Simulation summary

Crystal; Space group; System; Method; Remark; Result
triclinic Fe4Sb4SeS3; P1; -; r2SCAN; doubtful; direction-averaged hole mass mh (harmonic mean) 1.157 m_0
cubic InFeRuTa; F-43m; -; PBEsol; -; "second-order elastic constant C44 116.9 GPa; Poisson's ratio (Voigt–Reuss–Hill average) 0.296; polycrystalline longitudinal elastic wave velocity vl 5.452 km s⁻¹; transverse acoustic velocity vT in polycrystalline form 2.933 km s⁻¹; elastic-constant Debye temperature TD 396.9 K"
rhombohedral ordered Mg0.5Hg0.5O; R-3m; Hg-on-Mg antisite (Hg_Mg); r²SCAN with HSE06 band edges; -; "ZPL energy for electron capture by the +1 charge state 2.18 eV; E_rel (e⁻ capture at q = +1) 0.38 eV; average phonon energy ⟨ħω⟩ for electron trapping at a defect of charge +1 56 meV; lower limit on the Huang–Rhys factor for electron capture by a center of charge +1 6.7; classical activation energy for non-radiative electron capture by a centre of charge +1 2.16 eV; peak photon energy emitted if electron capture by the +1 charge state is radiative 1.80 eV"
cubic N2H8S; Fm-3m; -; r²SCAN+rVV10; -; conduction-band effective mass 0.41 m_0